Simulation summary

Calculations on tetragonal Sc2OsAl (space group P4/mmm, tetragonal) with r2SCAN+rVV10 yield a calculated band gap E_g of 0.00 eV.